DFT results

α-tin
functional: PET-MAD-S 1.6 (machine-learned potential)
unit-cell volume: 285.2 Å³
number of atoms in the cell: 8

ScCu2AlO4 (P-3m1)
functional: PBE+U+D3(BJ)-ATM
unit cell volume: 91.82 Å³
number of atoms in the cell: 8

Zr5Pb3O (P63/mcm)
functional: r2SCAN
conventional cell volume (Z = 2): 369.2 Å³
volume per atom: 20.51 Å³

TlSr2BiO6 (C2/m)
functional: r2SCAN
unit cell volume: 298.8 Å³
number of atoms in the cell: 20

ordered RbI0.5Br0.5 (P4/mmm)
functional: PBEsol
unit-cell volume: 178.5 Å³
number of atoms in the cell: 4

TiWO5 (I4mm)
functional: vdW-DF
cell volume V (14 atoms): 251.8 Å³

Ba2SeS2 (C2/m)
functional: LDA
unit-cell volume: 290.2 Å³
number of atoms in the cell: 10

AlMo5 (Cmmm)
functional: HSEsol
cell volume V (Z = 2): 179.8 Å³